Simulation summary

r2SCAN run on La2Co3Ge5 (Ibam) finished: magnetization M = 0.0 μB per atom
HSE06 run on (111) tavorite-type vanadium fluorophosphate surface, outermost layer OF, subsurface F (out of OF) and PO, from the bulk band edges finished: E_vac − E_CBM = 7.3 eV
r2SCAN run on BaMg3Ag2 (#12) finished: resistivity × MFP, worst axis = 37.9 ×10⁻¹⁶ Ω m²
an optimally tuned hybrid (PBE-based) run on AgAlGeTe4 (#82) finished: tuned fraction of short-range exact exchange = 29.9 %, spread of the Wannier function used for tuning = 3.20 Å²
r²SCAN+rVV10 run on Rb4AgAuSb2 (C2/m), 121Sb Mössbauer spectrum finished: Sb isomer shift relative to InSb = 1.05 mm/s, quadrupole coupling eQV_zz at the Sb site = 5.10 mm/s, EFG Vzz (Sb) = -11.6 ×10²¹ V/m², Sb-site field-gradient asymmetry parameter = 0.71
r2SCAN run on ordered Ba0.5Sr0.5Rh2Sn (#187) finished: Ba 5p orbital occupancy per atom = 6.0, occupied Ba 5p band center relative to the Fermi level = -13.40 eV, Rh 4d orbital occupancy per atom = 8.6, occupied Rh 4d band center relative to the Fermi level = -1.84 eV, Sn 5s orbital occupancy per atom = 1.4, occupied Sn 5s band center relative to the Fermi level = -7.89 eV
r²SCAN+U run on TmCrTeO6 (P-31c) finished: 298 K rms displacement ⟨u_c²⟩^(1/2) of oxygen atoms = 0.076 angstrom, 298 K rms displacement ⟨u_⊥c²⟩^(1/2) of oxygen atoms = 0.071 angstrom
r²SCAN+U run on BaCoTeO6 (C2) finished: stiffness coefficient c46 = -18.1 GPa
r2SCAN run on YWN3 (C2/c), at 300 K finished: lattice component of thermal conductivity (κl) = 7.1 W/(m·K), lattice thermal conductivity without isotope scattering = 7.1 W/(m·K), lattice thermal conductivity κL for 100 nm grains = 4.5 W/(m·K), thermal diffusivity due to phonons = 3.5 mm²/s, volumetric specific heat at constant volume = 2.01 MJ/(m³ K), heat-capacity-weighted anharmonic phonon linewidth as a percentage of frequency = 1.7
r²SCAN+rVV10 run on ordered In0.5Al0.5Sb (#122), 600 K finished: κph ∥ a = 6.5 W/(m·K), phonon thermal conductivity along b = 6.5 W/(m·K), κ_lat (c axis) = 5.9 W/(m·K)
r2SCAN run on Sc2Cu3 (Cmce) finished: plasma frequency ωp = 3.30 eV, root-mean-square Fermi velocity = 2.68 ×10⁵ m/s, λ × ρ0 = 13.3 ×10⁻¹⁶ Ω m², minimum unscreened plasma frequency = 2.87 eV, maximum plasma energy ħω_p = 3.81 eV, figure of merit ρλ along the optimal transport axis = 10.4 ×10⁻¹⁶ Ω m²
r2SCAN run on K3LiP2O7 (#20) finished: max. phonon frequency = 1181 cm^-1, ωLO,max at Γ = 1181 cm^-1